Computed values

| Formula | Space group | Functional | Cell volume V [Å³] | Number of atoms in the cell | Volume per atom [Å³] |
|---|---|---|---|---|---|
| ScZr$_{2}$N$_{3}$ | C2/m | r2SCAN meta-GGA | 283.7 | 24 | 11.82 |
| Rb$_{4}$AuI$_{2}$Cl | P2/m | DFT (PBEsol) | 343.5 | 8 | 42.94 |